Calculations on NiCs$_{3}$SiO$_{5}$ (space group P2$_{1}$/m, #11) with r2SCAN+U (remark: the magnetic order is undecided) yield a net moment per formula unit of 1.0 μB. With r2SCAN+U, we obtain for MnFeSnSb2(PO4)6 (space group R3) (remark: the magnetic order is undecided) a net moment per formula unit of 9.00 μB. Calculations on MoLaN$_{3}$ (space group R3c, #161) with r²SCAN yield a net magnetic moment of 0.00 μB per formula unit. Calculations on Sn$_{3}$MnCsO$_{8}$ (space group Pc, #7) with r²SCAN (remark: another spin order may be lower) yield a total spin moment of 4.00 μB per formula unit. With GGA-PBE, we obtain for Gd2CO (space group R-3m) a net magnetic moment of 14.0 μB per formula unit. With vdW-DF-cx, we obtain for Cr$_{2}$SrC$_{2}$ (space group I4/mmm, #139) a magnetic moment of 0.35 μB/formula unit. With r²SCAN, we obtain for TcMnCa2N4 (space group Pmmn) a magnetic moment of 0.00 μB/formula unit. With r2SCAN+rVV10, we obtain for Sn$_{3}$Sc$_{2}$N$_{4}$ (space group R3m, #160) a total spin moment of 0.00 μB per formula unit. Calculations on TiSi2-type Al$_{2}$Ru with r2SCAN+rVV10 yield a magnetic moment of 0.00 μB/formula unit. Calculations on ZnCu$_{2}$SiTeSe$_{3}$ (space group P1, #1) with r2SCAN+rVV10 yield a magnetic moment per formula unit of 0.00 μB. With HSEsol, we obtain for NiPd$_{2}$Co$_{2}$ (space group I4mm, #107) (remark: another spin order may be lower) a magnetic moment per formula unit of 5.44 μB. With r2SCAN+U, we obtain for MnKCl$_{2}$ (space group P4/mmm, #123) a magnetic moment per formula unit of 0.00 μB. Calculations on PdNiP$_{4}$ (space group P2/m, #10) with GGA-PBEsol yield a magnetic moment of 0.00 μB per formula unit. With r2SCAN+U, we obtain for ULiF$_{6}$ (space group R$\bar{3}$, #148) (remark: the magnetic order is undecided) a magnetic moment per formula unit of 1.00 μB. Calculations on Pd$_{4}$BiTe$_{3}$ (space group P$\bar{6}$m2, #187) with r²SCAN yield a magnetic moment per formula unit of 0.00 μB. Calculations on LaZn4 (space group I4/mmm) with r²SCAN yield a magnetic moment of 0.00 μB per formula unit.